hafnium molybdenum antimonide (HfMoSb4) (Cm), (2 0 -1) face | DFT (r2SCAN) | surface formation energy 0.7 J/m^2
ZrTi3CrMn3Fe4(2 0 -3) slab (Cm) | DFT (r2SCAN) | surface formation energy 2.3 J/m^2
Y6MnTe2 (P-62m), (11-20) surface | DFT (r2SCAN) | surface formation energy 0.8 J/m^2
Pb4Zr3TiO12 (P1), (012) surface | DFT (r2SCAN) | surface formation energy 0.9 J/m^2
chromium boride (Cr5B6) (Cmmm), (1 1 1) face | DFT (r2SCAN) | surface formation energy 2.7 J/m^2
terbium iron iodide (Tb7FeI12) (R-3), (11-20) face, terminated by I over I | r²SCAN+rVV10 | surface formation energy 0.2 J/m^2
C8H6Br2Cl2CuN4 (P21/c), (100) surface, ending in Br over Cl | r²SCAN+rVV10 | surface formation energy 0.2 J/m^2
Hf4CoBi2 (I4/mcm), (101) surface, 11.5 Å film | vdW-DF3-opt2 (remark: doubtful: it includes the strain energy of another functional's geometry) | surface formation energy 1.7 J/m^2
Tb3GaO6 (Cmc21), (010) surface, ending in 2 O over O | DFT (r2SCAN) | surface formation energy 1.9 J/m^2
ordered ZnTe0.5Se0.5(11-20) slab (R3m) | DFT (r2SCAN) | surface formation energy 0.3 J/m^2
calcium aluminum vanadium oxide (Ca5Al6V4O24) (C2), (1 0 0) face | DFT (r2SCAN) | surface formation energy 1.0 J/m^2
tantalum monophosphide(1 1 2) slab (I4_1md) | DFT (r2SCAN) | surface formation energy 2.4 J/m^2